DFT results

At the DFT-r2SCAN level, Hf2RhPt5 (#55) shows a density of states at the Fermi level of 0.44 per eV per atom.

According to DFT-r2SCAN, Ba3Ga2Al2 (#71) has a density of states at the Fermi level of 0.82 per eV per atom.